First-principles data

Within hybrid DFT (HSE06), NaLiSn2Cl6 (R3) is found to have a calculated electronic band gap of 4.02 eV.
Within r2SCAN+SOC, a neutral Tl vacancy in Tl3TaS3Se (R3m) (32-atom cell, from the pure elements) is found to have a ΔEf of 1.89 eV.